{"compound": "ScPd7Si2", "space_group": "I4/mmm", "method": "r2SCAN meta-GGA", "modulus of rigidity (G) [GPa]": 57.4, "E-modulus [GPa]": 155, "Poisson's ratio": 0.35, "ρ_calc [g/cm³]": 9.10, "hydrostatic bulk modulus [GPa]": 170, "A^U": 0.69}
{"compound": "amorphous Si74P26 oxide", "method": "r²SCAN+rVV10", "remark": "a learned potential made the glass; the cells have voids", "high-frequency dielectric constant": 2.16, "static dielectric constant": 4.15}
{"compound": "anatase TiO₂", "system": "interstitial C diffusion, q = +4", "method": "CCSD(T) embedded in RPA+", "remark": "this method missed its lab check", "migration energy E_m for 3D transport [eV]": 1.36}
{"compound": "(H₃O)F", "space_group": "#62", "method": "r²SCAN+rVV10", "O 2p electron count per atom (filled states)": 5.0, "occupied O 2p band centre relative to the VBM [eV]": -3.61, "H 1s electron count per atom (filled states)": 0.4, "occupied H 1s band centre relative to the VBM [eV]": -6.10, "F 2p electron count per atom (filled states)": 5.6, "occupied F 2p band centre relative to the VBM [eV]": -0.90}